Simulation summary

GFN1-xTB (tight binding) gives Al5NAs4 (space group Imm2) a volume of the unit cell of 383.7 Å³, a number of formula units Z of 2 and a volume per atom of 19.19 Å³. GAM predicts that Cr3N (space group P6322) has a cell volume of 81.56 Å³, a number of atoms in the cell of 8 and a volume per atom of 10.20 Å³. r2SCAN+rVV10 predicts that NaAuUTe3 (space group Cmcm) has a unit-cell volume (Z = 4) of 714.0 Å³ and a volume per atom of 29.75 Å³. SevenNet-l3i5+D3(BJ) (machine-learned potential) predicts that TiSiO4 (space group P2) has a cell volume V of 275.3 Å³ and a number of formula units Z of 3. r2SCAN+rVV10 predicts that Ba2GdGaS5 (space group P-1) has a cell volume V of 473.4 Å³ and a number of formula units Z of 2. PBE predicts that Sb (space group P4/mmm) has a unit cell volume (1 atom) of 30.07 Å³. PET-OMat-S (machine-learned potential) gives YHg (space group Pm-3m) a cell volume V of 51.70 Å³ and a number of atoms in the cell of 2. MACE-MPA-0 (machine-learned potential) predicts that ScTi3Al12 (space group P4mm) has a volume of the unit cell of 254.9 Å³, a number of formula units Z of 1 and a volume per atom of 15.93 Å³. r2SCAN gives Pb3Hg3S4Se2 (space group P3m1) a cell volume V of 380.4 Å³, a number of atoms in the cell of 12 and a volume per atom of 31.70 Å³. PBEsol gives Sc2Cr3Si4 (space group Pnma) a volume of the unit cell of 493.2 Å³, a number of formula units Z of 4 and a volume per atom of 13.70 Å³. LDA predicts that InAsAl2P4 (space group P3m1) has a cell volume (8 atoms) of 172.1 Å³ and a volume per atom of 21.51 Å³. PET-OMat-S (machine-learned potential) predicts that Ca3Mg3In2Ga (space group P-62m) has a unit cell volume (9 atoms) of 240.1 Å³. r2SCAN+rVV10 gives CsSc12In11Ta4Se36 (space group P-1) a unit-cell volume of 1853 Å³ and a number of formula units Z of 1. HSE06+D3 gives Ba2BiNbO6 (space group R-3) a unit-cell volume (hexagonal axes, Z = 3) of 456.9 Å³. r2SCAN gives Mg4ZrPd5 (space group P4/mmm) a volume of the conventional unit cell (Z = 1) of 162.2 Å³ and a volume per atom of 16.22 Å³. r2SCAN gives CrCoSi2 (space group P21) a unit cell volume of 90.40 Å³ and a number of formula units Z of 2. optPBE-vdW predicts that LaPt4 (space group I4/mmm) has a unit cell volume of 198.0 Å³, a number of formula units Z of 2 and a volume per atom of 19.80 Å³. r2SCAN predicts that Sc2SiS (space group R-3m) has a unit-cell volume (hexagonal axes) of 230.4 Å³, a number of atoms in the cell of 12 and a volume per atom of 19.20 Å³. PBEsol predicts that SrLaZnNbO6 (space group F-43m) has a unit cell volume (40 atoms) of 506.1 Å³. r2SCAN predicts that SrRuPb2O6 (space group P21/c) has a cell volume V of 293.8 Å³, a number of formula units Z of 2 and a volume per atom of 14.69 Å³. r2SCAN gives Sc3CuSi3 (space group C2/m) a unit cell volume of 475.4 Å³ and a number of formula units Z of 4. r2SCAN+rVV10 gives Sn2NbSiS6 (space group P-1) a volume of the conventional unit cell (Z = 4) of 974.8 Å³. r2SCAN predicts that yttrium hexaboride (space group Pm-3m) has a unit cell volume of 68.53 Å³, a number of formula units Z of 1 and a volume per atom of 9.790 Å³. PET-OMat-S (machine-learned potential) gives Hg2TeSe (space group P-4m2) a conventional cell volume of 135.4 Å³, a number of formula units Z of 1 and a volume per atom of 33.86 Å³.